Crystal, Symmetry, Functional, Result
half-Heusler TiPdSn, F-43m, DFT-PBEsol, VRH shear modulus G 52.77 GPa; VRH Young's modulus 139.9 GPa; elastic modulus C11 188.7 GPa; elastic modulus C12 106.1 GPa; elastic modulus C44 62.16 GPa
GeH, R-3m, PBE0, calculated E_gap 2.44 eV